Ag₂SnGeS₄ [Pmn2₁, No. 31], holes; r²SCAN + SOC; Seebeck coefficient S at T = 900 K and doping concentration 1e+18 cm⁻³ 713 μV K⁻¹; Seebeck coefficient S at T = 900 K and doping concentration 1e+19 cm⁻³ 514 μV K⁻¹; Seebeck coefficient S at T = 900 K and doping concentration 1e+20 cm⁻³ 317 μV K⁻¹; Seebeck coefficient S at T = 900 K and doping concentration 1e+21 cm⁻³ 127 μV K⁻¹
silver yttrium molybdate [C2/m, No. 12], n-type carriers; r²SCAN + SOC; Seebeck coefficient S at T = 900 K and doping concentration 1e+18 cm⁻³ -790 μV K⁻¹; Seebeck coefficient S at T = 900 K and doping concentration 1e+19 cm⁻³ -592 μV K⁻¹; Seebeck coefficient S at T = 900 K and doping concentration 1e+20 cm⁻³ -394 μV K⁻¹; Seebeck coefficient S at T = 900 K and doping concentration 1e+21 cm⁻³ -199 μV K⁻¹
TmMgSn [I4/mmm], holes; HSE06 hybrid DFT; Seebeck coefficient S at T = 900 K and doping concentration 1e+18 cm⁻³ -1 μV K⁻¹; Seebeck coefficient S at T = 900 K and doping concentration 1e+19 cm⁻³ -1 μV K⁻¹; Seebeck coefficient S at T = 900 K and doping concentration 1e+20 cm⁻³ -1 μV K⁻¹; Seebeck coefficient S at T = 900 K and doping concentration 1e+21 cm⁻³ 1 μV K⁻¹
rhombohedral Ca3SiO5 [R3m], holes; r²SCAN + SOC; Seebeck coefficient S at T = 900 K and doping concentration 1e+18 cm⁻³ 745 μV K⁻¹; Seebeck coefficient S at T = 900 K and doping concentration 1e+19 cm⁻³ 546 μV K⁻¹; Seebeck coefficient S at T = 900 K and doping concentration 1e+20 cm⁻³ 347 μV K⁻¹; Seebeck coefficient S at T = 900 K and doping concentration 1e+21 cm⁻³ 136 μV K⁻¹
rocksalt scandium arsenide, holes; HSE06 + SOC; Seebeck coefficient S at T = 900 K and doping concentration 1e+18 cm⁻³ -15 μV K⁻¹; Seebeck coefficient S at T = 900 K and doping concentration 1e+19 cm⁻³ -15 μV K⁻¹; Seebeck coefficient S at T = 900 K and doping concentration 1e+20 cm⁻³ -13 μV K⁻¹; Seebeck coefficient S at T = 900 K and doping concentration 1e+21 cm⁻³ 5 μV K⁻¹
barium trisulfide [P2₁2₁2, No. 18], n-type carriers; r²SCAN + SOC; Seebeck coefficient S at T = 900 K and doping concentration 1e+18 cm⁻³ -591 μV K⁻¹; Seebeck coefficient S at T = 900 K and doping concentration 1e+19 cm⁻³ -397 μV K⁻¹; Seebeck coefficient S at T = 900 K and doping concentration 1e+20 cm⁻³ -211 μV K⁻¹; Seebeck coefficient S at T = 900 K and doping concentration 1e+21 cm⁻³ -92 μV K⁻¹
calcium ferrite-type CaAl2O4 [Pnma], holes; r²SCAN + SOC; Seebeck coefficient S at T = 900 K and doping concentration 1e+18 cm⁻³ 791 μV K⁻¹; Seebeck coefficient S at T = 900 K and doping concentration 1e+19 cm⁻³ 593 μV K⁻¹; Seebeck coefficient S at T = 900 K and doping concentration 1e+20 cm⁻³ 396 μV K⁻¹; Seebeck coefficient S at T = 900 K and doping concentration 1e+21 cm⁻³ 208 μV K⁻¹
strontium orthosilicate [Fddd, No. 70], n-type carriers; HSE06 + SOC; Seebeck coefficient S at T = 900 K and doping concentration 1e+18 cm⁻³ -529 μV K⁻¹; Seebeck coefficient S at T = 900 K and doping concentration 1e+19 cm⁻³ -332 μV K⁻¹; Seebeck coefficient S at T = 900 K and doping concentration 1e+20 cm⁻³ -151 μV K⁻¹
Sr₂SnO₂Se₂ [C2/m, No. 12], holes; r²SCAN + SOC; Seebeck coefficient S at T = 900 K and doping concentration 1e+18 cm⁻³ 754 μV K⁻¹; Seebeck coefficient S at T = 900 K and doping concentration 1e+19 cm⁻³ 556 μV K⁻¹; Seebeck coefficient S at T = 900 K and doping concentration 1e+20 cm⁻³ 359 μV K⁻¹; Seebeck coefficient S at T = 900 K and doping concentration 1e+21 cm⁻³ 170 μV K⁻¹
Mg₃HgS₄ [Pmn2₁, No. 31], holes; r²SCAN + SOC; Seebeck coefficient S at T = 900 K and doping concentration 1e+18 cm⁻³ 796 μV K⁻¹; Seebeck coefficient S at T = 900 K and doping concentration 1e+19 cm⁻³ 598 μV K⁻¹; Seebeck coefficient S at T = 900 K and doping concentration 1e+20 cm⁻³ 400 μV K⁻¹; Seebeck coefficient S at T = 900 K and doping concentration 1e+21 cm⁻³ 208 μV K⁻¹
layered hexagonal MgMoN₂, n-type carriers; r²SCAN + SOC (remark: The undoped crystal's own electrons and holes change the coefficient by 10 μV/K or more up to 10¹⁹ per cm³ at 900 K, and the second set's often at heavier doping and lower temperature too. Those values hang on the gap, and on giving electrons and holes the same relaxation time. r2SCAN usually makes a gap too narrow. HSE06 gives these bands a gap of 1.24 eV); Seebeck coefficient S at T = 900 K and doping concentration 1e+18 cm⁻³ -302 μV K⁻¹; Seebeck coefficient S at T = 900 K and doping concentration 1e+19 cm⁻³ -509 μV K⁻¹; Seebeck coefficient S at T = 900 K and doping concentration 1e+20 cm⁻³ -322 μV K⁻¹; Seebeck coefficient S at T = 900 K and doping concentration 1e+21 cm⁻³ -139 μV K⁻¹
Ag₃Sc(AsO₄)₂ [C2/m, No. 12], holes; HSE06 + SOC (remark: The holes are so heavy that they may hop rather than move in bands, which the calculation assumes); Seebeck coefficient S at T = 900 K and doping concentration 1e+18 cm⁻³ 799 μV K⁻¹; Seebeck coefficient S at T = 900 K and doping concentration 1e+19 cm⁻³ 600 μV K⁻¹; Seebeck coefficient S at T = 900 K and doping concentration 1e+20 cm⁻³ 402 μV K⁻¹; Seebeck coefficient S at T = 900 K and doping concentration 1e+21 cm⁻³ 197 μV K⁻¹
Sn₂Sb₂Te₄S [P-3m1, No. 164], holes; HSE06 + SOC; Seebeck coefficient S at T = 900 K and doping concentration 1e+19 cm⁻³ 195 μV K⁻¹; Seebeck coefficient S at T = 900 K and doping concentration 1e+20 cm⁻³ 220 μV K⁻¹
BaY₂Si₂O₇F₂ [P-1, No. 2], n-type carriers; r²SCAN + SOC; Seebeck coefficient S at T = 900 K and doping concentration 1e+18 cm⁻³ -678 μV K⁻¹; Seebeck coefficient S at T = 900 K and doping concentration 1e+19 cm⁻³ -480 μV K⁻¹; Seebeck coefficient S at T = 900 K and doping concentration 1e+20 cm⁻³ -287 μV K⁻¹; Seebeck coefficient S at T = 900 K and doping concentration 1e+21 cm⁻³ -124 μV K⁻¹
TiP-type hafnium phosphide, n-type carriers; r²SCAN + SOC (remark: The undoped crystal's own electrons and holes change the coefficient by 10 μV/K or more up to 10²¹ per cm³ at 300 K, up to 10²¹ at 600 K and up to 10²¹ at 900 K, and the second set's often at heavier doping and lower temperature too. Those values hang on the overlap, and on giving electrons and holes the same relaxation time. r2SCAN can close a real gap); Seebeck coefficient S at T = 900 K and doping concentration 1e+18 cm⁻³ -27 μV K⁻¹; Seebeck coefficient S at T = 900 K and doping concentration 1e+19 cm⁻³ -27 μV K⁻¹; Seebeck coefficient S at T = 900 K and doping concentration 1e+20 cm⁻³ -28 μV K⁻¹; Seebeck coefficient S at T = 900 K and doping concentration 1e+21 cm⁻³ -33 μV K⁻¹
Li₅SbO₅ [C2/m, No. 12], holes; r²SCAN + SOC; Seebeck coefficient S at T = 900 K and doping concentration 1e+18 cm⁻³ 866 μV K⁻¹; Seebeck coefficient S at T = 900 K and doping concentration 1e+19 cm⁻³ 668 μV K⁻¹; Seebeck coefficient S at T = 900 K and doping concentration 1e+20 cm⁻³ 470 μV K⁻¹; Seebeck coefficient S at T = 900 K and doping concentration 1e+21 cm⁻³ 273 μV K⁻¹